| crystal | symmetry | system | method | remark | result | observed |
|---|---|---|---|---|---|---|
| Cs3VCl7 | P4/mbm | - | r2SCAN+U+rVV10 | - | nearest-neighbour bond length d(V–Cl) 2.31 Å; nearest-neighbour bond length d(Cs–Cl) 3.42 Å | - |
| Al4SnSe7 | Pc | N on Se's site, site 2a at 0.21 0.24 0.93 | r2SCAN+rVV10 with HSE06 band edges | further charges may be stable | acceptor ionization energy (-/0) 0.60 eV; (-/0) level's depth below the conduction band minimum 2.61 eV | - |
| lammerite-beta (copper(II) arsenate) | #14 | - | r2SCAN+U | - | paramagnetic Curie–Weiss temperature -36 K | - |
| CsCrF4 | #189 | - | r2SCAN+U | - | enthalpy of formation -3.12 eV per atom | - |
| Na2Co2(C2O4)3·2H2O | #14 | - | r2SCAN+U+rVV10 | - | E(VB) − E(VB−1) in the spin channel of the valence-band maximum 0.00 eV | - |
| CoP3 | Im-3 | - | PET-OMat, Reuss's bound at 300 K, on a structure that the potential relaxed and DFT didn't | - | K_0 146 GPa | bulk modulus 152 GPa (skutterudite) |
| germanium monosulfide | #63 | - | r2SCAN+rVV10 | - | enthalpy of formation -0.21 eV per atom | GeS (Pnma): formation enthalpy -69 kJ/mol (298 K) |
| YPtSiGe | Amm2 | - | PBEsol | - | average volume per atom 18.5 Å³/atom | - |
| magnesium antimonate (001) deposited on thorium dioxide (111) | - | - | r2SCAN+rVV10 with HSE06 band edges | - | VBO (MgSb2O6 − ThO2) -0.41 eV; CBO (MgSb2O6 − ThO2) -3.17 eV | - |
| Pb3CdF8 | #221 | - | r2SCAN shifted to the HSE06 gap | - | static index of refraction (electronic only) 1.77; electronic part of the relative permittivity (ε_el) 3.14; RI at 589 nm 1.80; reciprocal dispersive power 37; absorption threshold for vertical transitions at α = 1 μm⁻¹ 5.66 eV; calculated E_onset − E_g 0.02 eV | - |
| Ti2Pt2AlSb | I-42d | - | r2SCAN | signs depend on the cell's orientation | SHG coefficient d14 -74.0 pm/V | - |
| LaScAs2 | #166 | - | r2SCAN | - | stiffness coefficient c11 138 GPa; stiffness coefficient c12 43.0 GPa; stiffness coefficient c13 53.3 GPa; stiffness coefficient c33 131 GPa; stiffness coefficient c44 59.2 GPa; stiffness coefficient c14 15.3 GPa | - |
| Sc2Ru3Al | #194 | - | r2SCAN | - | hyperbolic window width 0.00 eV; average interband ε₂ between 800 and 2500 nm 52 | - |
| CrV2NbN4 | #119 | - | PBEsol+DMFT | - | largest local d moment surviving at long times in the paramagnet 2.522 Bohr magnetons; largest instantaneous d-electron local moment 2.809 Bohr magnetons | - |
| Fr4KF5 | #87 | - | r2SCAN | - | CBM effective mass 0.37 m_e | - |
| Sc6O5N | P-3m1 | - | r2SCAN with the coupling to phonons | - | γ (r2SCAN) 19.54 mJ/(mol K²) | - |